When CuCrO4 [C2/c] is calculated with r2SCAN, the ΔEf is -1.40 eV/atom.
When Mg2Ni3As [R-3m] is calculated with PBEsol, the ΔEf is -0.40 eV/atom.